[PBEsol] NaCl (R3m, no. 160): unit cell volume (hexagonal axes) = 702.7 Å³, number of atoms in the cell = 24
[PBEsol] Ba4Bi3 (I-43d): cell volume V (Z = 4) = 1152 Å³